HSE06 run on SiGeO4 [No. 82], 3/3 superlattice finished: computed band gap = 6.35 eV